## zinc-blende BeSe (F-43m)
PBE results
cell volume V: 138.8 Å³
number of atoms in the cell: 8

## PtGeTe (P213, cubic)
r2SCAN+rVV10 results
unit cell volume: 247.1 Å³
number of atoms in the cell: 12